Formula & Functional & Remark & Hole barrier from the film into the substrate [eV] & Electron barrier from the substrate into the film [eV] \\
\hline
wurtzite-stannite Cu$_{2}$MgSiS$_{4}$(010)/tetragonal CdZnTe$_{2}$(100) [zincblende (110)] stack & r2SCAN+rVV10 with HSE06 band edges & - & -0.681 & 0.897 \\
I-42d ZnGeP2(110) on F-43m AlP(110) & HSE06 hybrid DFT & not checked against measurements & 0.66 & 0.26 \\
Cccm SrGa2Te4(010) on P-3m1 HfSe2(0001) & r2SCAN+rVV10 with HSE06 band edges & - & 0.75 & 0.60 \\
P42/mnm SnO2(101) on Immm Li2PdO2(001) & r2SCAN+rVV10 with HSE06 band edges & - & -1.20 & -1.59 \\